Calculated properties

Compound; Symmetry; Functional; Electron effective mass in the ab plane [m_0]; Electron mass parallel to the c-axis [m_0]
RbGaVF6; P312; r2SCAN+U; 0.61; 0.65